Simulation summary

Crystal & Space group & Theory & Remark & Result \\
\hline
RbTiPBr2 & P-6m2 & PBEsol & - & cell volume 144.7 Å³; number of formula units Z 1 \\
TiCuNiAl & P4mm & PBE & - & unit-cell volume (4 atoms) 53.62 Å³ \\
InGa$_{2}$AlAs$_{4}$ & I$\bar{4}$2m & HSE06 & - & conventional cell volume (16 atoms) 387.2 Å³ \\
Sn4GeSeTe4 & R3m & PBEsol & - & unit cell volume (hexagonal axes) 870.5 Å³; number of atoms in the cell 30 \\
Mg$_{2}$Pt$_{2}$Si$_{3}$ & C2/m & PET-OMat-S (machine-learned potential) & - & volume of the unit cell (14 atoms) 227.0 Å³; volume per atom 16.21 Å³ \\
Ge$_{3}$SiO$_{8}$ & P2/m & CHGNet 0.3.0 (machine-learned potential) & - & volume of the conventional unit cell 111.5 Å³; number of formula units Z 1 \\
MgNi2H3 & Cmce & r2SCANh & - & cell volume (Z = 4) 180.2 Å³ \\
AuSnAs & C2 & TM & doubtful: it relaxed to a cell whose proportions differ from the given one's by over 8% & conventional cell volume (Z = 4) 280.8 Å³; volume per atom 23.40 Å³ \\